## (11-20)-oriented Zr$_2$Ni$_3$Sn$_2$ surface in R3m, 6.5 Å thin film
HISS results
remark: doubtful: it includes the strain energy of another functional's geometry
surface energy: 1.9 J/m²

## (10-1)-oriented K$_3$Cd$_2$SbO$_6$ surface in C2/m
r2SCAN results
surface energy: 0.6 J/m²

## (100)-oriented Sc$_5$SiS$_5$ surface in C2/m, 5.5 Å thin film
r2SCAN+D3(BJ) results
surface energy: 1.9 J/m²

## AlO(NO$_3$) in Pnma, (101) face
r2SCAN results
surface energy: 0.3 J/m²

## AgCdInSe3 in Cm, (010) surface, 10.7 Å film
HSE06 results
surface energy: 0.3 J/m²